Calculated properties

Task: estimate the r2SCAN result for 2H-CuAlO2.
Answer: a-axis thermal pressure coefficient at 300 K 3.5 MPa/K, temperature derivative of thermal pressure in the b direction at 300 K 3.5 MPa/K and c-axis thermal pressure coefficient at 300 K 2.7 MPa/K

Task: estimate the r2SCAN result for ZrTiN2 [R-3m, #166].
Answer: a-axis thermal pressure coefficient at 300 K 5.8 MPa/K, temperature derivative of thermal pressure in the b direction at 300 K 5.8 MPa/K and c-axis thermal pressure coefficient at 300 K 5.9 MPa/K